The (110) surface of Cu₅Zr (space group F4̄3m) (half a layer of Cu termination above ZrCu₃) was studied in r2SCAN, where its work function equals 4.5 eV. Within r2SCAN, the (001) surface of Zr₄BN₂ (space group Cmcm) is found to have a surface energy of 2.1 J/m². CrRbP₂Se₅S₂ (space group C2) was studied in r2SCAN+rVV10, where its mean spins with what they induce (Cr) equals 3 μB. ordered Y₂AsTe₀.₅Se₀.₅ (space group P2/m) was studied in r2SCAN+rVV10, where its resistivity times mean free path along worst axis equals 27.0 ×10⁻¹⁶ Ω m². Within MACE-MPA-0 (machine-learned potential), HgSr₂O₃ (space group R3̄m) is found to have a lowest optical phonon at the zone centre (negative if imaginary) of 69.96 cm⁻¹. Within r2SCAN, GaPdY₄ (space group C2/c) is found to have an electrons per atom (filled shells, Y 4d) of 2.0, a band centre from the Fermi level (filled shells, Y 4d) of -1.45 eV, an electrons per atom (filled shells, Pd 4d) of 9.2, a band centre from the Fermi level (filled shells, Pd 4d) of -3.74 eV, an electrons per atom (filled shells, Ga 4s) of 1.2 and a band centre from the Fermi level (filled shells, Ga 4s) of -6.23 eV. Pt₃VY₂Ge₄ (space group P4̄m2) was studied in r2SCAN, where its sizes of spin moments (with spin-orbit coupling, V) equals 2.02 μB. Within r2SCAN, Al₃Cu₂PtZr₃ (space group P6̄2m) is found to have a phonon energy below which half of the resistivity at 77 K lies of 18 meV. Zr2Ru5B2Sb (space group P4/mbm) was studied in r2SCAN, where its quadrupole coupling size (B) equals 0.136 MHz, its highest NQR line (B) equals 0.072 MHz, its field gradient Vzz (Sb) equals 15.4 ×10²¹ V/m², its field gradient's asymmetry (Sb) equals 0.00, its quadrupole coupling size (Sb) equals 203 MHz and its highest NQR line (Sb) equals 60.8 MHz. Cs₂Se₃ (space group Cmc2₁) was studied in r2SCAN and r2SCAN+rVV10, where its electronic permittivity equals 4.76, its ionic permittivity equals 2.71, its refractive index equals 2.18, its birefringence equals 0.505, its reflectance below the gap equals 0.138 and its electronic polarisability equals 24.6 Å³ per formula unit. IrRbCs₂Cl₆ (space group Fm3̄m) was studied in r2SCAN+rVV10, where its volume equals 31 Å³ per atom. Pr₂B₅ (space group C2/c) was studied in r2SCAN, where its mean Bader charge (Pr) equals 1.39 e and its mean Bader charge (B) equals -0.55 e. Within r2SCAN+U, SrFe₂S₄O₁₂ (space group P2/m) is found to have a shear modulus of 31.9 GPa, a Young's modulus of 80.4 GPa, a Poisson ratio of 0.26, a density of 3.30 g/cm³, a hydrostatic bulk modulus of 51.8 GPa and a universal anisotropy index of 1.4. beta-TaBiO₄ was studied in r2SCAN shifted to the HSE06 gap, where its refractive index at long wavelengths equals 2.28, its electronic permittivity equals 5.22, its refractive index at 589 nm equals 2.36, its birefringence at long wavelengths equals 0.073, its birefringence at 589 nm equals 0.080 and its Abbe number equals 24. Within PBEsol, V4WC4 (space group I4/m) is found to have a lowest optical phonon at the zone centre (negative if imaginary) of 125.5 cm⁻¹. ScPdCu4 (space group F-43m) was studied in r2SCAN, where its bulk modulus equals 148 GPa. Within r2SCAN+rVV10 and r2SCAN, AlGaBaTe₄ (space group P4/nbm) is found to have an electron Frohlich coupling of 0.648, an electron polaron binding of 14 meV, an electron polaron mass of 0.30 m_e and a mean longitudinal polar phonon of 21 meV. Within r2SCAN, YTaB4 (space group P6/mmm) is found to have a unscreened plasma energy of free electrons of 4.63 eV, a least unscreened plasma energy over polarisations of 3.68 eV, a lowest plasmon of 20.58 eV, a sunlight absorbed by an opaque piece of 45 %, a daylight through a 10 nm film of 23 % and a width of hyperbolic range of 0.00 eV. Within r2SCAN, against HSE06's band edges, a Bi substitutional on Ti in perovskite TiCaO₃ (space group Pnma) is found to have a defect's donor level, below the conduction-band bottom of 1.12 eV, a defect's acceptor level, above the valence-band top of 2.80 eV and a defect's deepest level, from the nearer band edge of 1.12 eV. SnY₃N₂ (space group P6₃/mmc) was studied in HSE06, where its calculated band gap equals 0.0 eV. Within r2SCAN+rVV10, BSeF (space group R3m) is found to have a vibrational free energy (50 K) of 73 meV/atom, a vibrational free energy (100 K) of 70 meV/atom, a vibrational free energy (200 K) of 58 meV/atom, a vibrational free energy (298 K) of 39 meV/atom, a vibrational free energy (600 K) of -55 meV/atom and a vibrational free energy (1000 K) of -234 meV/atom. Within r2SCAN, Ir₂FeW (space group Pmmm) is found to have an interband ε2 (3 eV) of 24 and an interband ε2 (5 eV) of 11. Within r2SCAN with the coupling to phonons, Ti₃ON (space group Imm2) (spin-orbit: if heavy) is found to have a Sommerfeld coefficient γ in r2SCAN, with any correction for spin-orbit coupling of 12.37 mJ/(mol K²). RuSrO₃ (space group I4/mcm) was studied in r2SCAN (remark: without LO-TO splitting), where its highest zone-center phonon frequency equals 644 cm⁻¹.